| formula | space group | functional | result |
|---|---|---|---|
| CuCo$_3$Al$_2$ | P4/mmm, No. 123 | MACE-MPA-0 (machine-learned potential) | volume of the unit cell (6 atoms) 69.49 Å³ |
| Ba$_2$MgGe$_2$O$_7$ | P$\bar{4}$2$_1$m, No. 113 | r2SCAN meta-GGA | volume of the unit cell (24 atoms) 391.2 Å³ |
| La$_4$ZrSc$_3$Bi$_2$Sb$_2$ | C2, No. 5 | r2SCAN meta-GGA | volume of the unit cell 704.7 Å³; number of formula units Z 2 |
| potassium trifluoroberyllate | Pnma, No. 62 | r2SCAN+rVV10 | volume of the unit cell (20 atoms) 278.2 Å³ |